SiGeO4 [I-4], +3.6% shear strain between [100] and [001]
functional: GLLB-SC
remark: doubtful
hole eff. mass (directional harmonic avg.): 7.619 m_e

C6H5FN2 [P-1], at 4.5 GPa
functional: r²SCAN+D3(BJ)
remark: doubtful
hole eff. mass (directional harmonic avg.): 4.149 m_e

HfSnPtS6 [P312]
functional: vdW-DF
hole eff. mass (directional harmonic avg.): 1.387 m_e

ZrHf2S3Se3 [P3m1]
functional: rVV10
hole eff. mass (directional harmonic avg.): 0.298 m_e
Voigt–Reuss–Hill shear modulus: 23.70 GPa
Young's modulus (Voigt–Reuss–Hill average): 58.73 GPa
C11: 122.3 GPa
C12: 26.18 GPa

CsRbK2Br4 [P2/m]
functional: TPSS
remark: doubtful
hole eff. mass (directional harmonic avg.): 1.671 m_e

TiSiC2 [P-4m2]
functional: BEEF-vdW
hole eff. mass (directional harmonic avg.): 1.263 m_e
Voigt–Reuss–Hill shear modulus: 65.44 GPa
Young's modulus (Voigt–Reuss–Hill average): 174.7 GPa
C11: 342.8 GPa
C12: 58.76 GPa

Cd5S3SeTe [Imm2]
functional: r²SCAN
remark: doubtful
hole eff. mass (directional harmonic avg.): 0.610 m_e

Tl2PbCl6 [P-3m1]
functional: r²SCAN
remark: doubtful
hole eff. mass (directional harmonic avg.): 1.776 m_e

Hf2SnGeO8 [C222]
functional: r²SCAN
hole eff. mass (directional harmonic avg.): 2.504 m_e
frequency of the highest optical mode at Γ in the computed cell: 837.0 1/cm
ΔE_mix vs. I-4m2 HfSnO4 and I-4m2 HfGeO4: 6.029 meV atom⁻¹

ZnScInSSe3 [P1]
functional: PBEsol
hole eff. mass (directional harmonic avg.): 0.750 m_e
Voigt–Reuss–Hill shear modulus: 12.04 GPa
Young's modulus (Voigt–Reuss–Hill average): 31.75 GPa
frequency of the highest optical mode at Γ in the computed cell: 341.1 1/cm
ΔE_mix vs. P1 ZnIn2SSe3 and P1 ZnSc2SSe3: 10.68 meV atom⁻¹
ν_H: 0.319

LuGaAl2Se6 [R3m]
functional: r²SCAN
hole eff. mass (directional harmonic avg.): 0.528 m_e

Pb2CuInO3S [P4/nmm]
functional: PBEsol
remark: doubtful: the gap is so narrow that the bands may be inverted
hole eff. mass (directional harmonic avg.): 1.980 m_e

RbFeF6 [R-3m]
functional: MGGAC
hole eff. mass (directional harmonic avg.): 5.111 m_e
largest on-site spin moment: 2.493 μ_B

MgSbTe2Cl [C2/m]
functional: mBEEF
hole eff. mass (directional harmonic avg.): 0.614 m_e

Na2HgSiTe4 [I-42m]
functional: MS2
hole eff. mass (directional harmonic avg.): 0.911 m_e

K2PdHg2Cl8 [C2/m], under biaxial strain of +3% in the (100) plane, other dimensions fixed
functional: LDA
remark: doubtful: it relaxed to a cell whose proportions differ from the given one's by over 8%
hole eff. mass (directional harmonic avg.): 1.631 m_e
strain energy: 8.765 meV atom⁻¹
avg. in-plane stress (+ = tension): 1.906 GPa

Rb2SnClBr5 [I4mm]
functional: rev-vdW-DF2
remark: doubtful
hole eff. mass (directional harmonic avg.): 1.058 m_e

MgCdHgS3 [Cm]
functional: r²SCAN
hole eff. mass (directional harmonic avg.): 0.428 m_e

Be2Ge2PAs3 [C2]
functional: r²SCAN
hole eff. mass (directional harmonic avg.): 0.206 m_e

GeO [Cmce]
functional: r²SCAN+rVV10
hole eff. mass (directional harmonic avg.): 1.090 m_e

CsRhSe2 [P-3m1]
functional: PBEsol
hole eff. mass (directional harmonic avg.): 1.134 m_e
Voigt–Reuss–Hill shear modulus: 30.76 GPa
Young's modulus (Voigt–Reuss–Hill average): 78.50 GPa
C11: 107.7 GPa
C12: 38.94 GPa

Ag2AlGaS4 [I-42m]
functional: WC
hole eff. mass (directional harmonic avg.): 0.416 m_e

Sc2VPO8 [Amm2]
functional: r²SCAN
remark: doubtful
hole eff. mass (directional harmonic avg.): 1.957 m_e

cubic LaAlO3 [Pm-3m]
functional: PBEsol
remark: doubtful
hole eff. mass (directional harmonic avg.): 0.883 m_e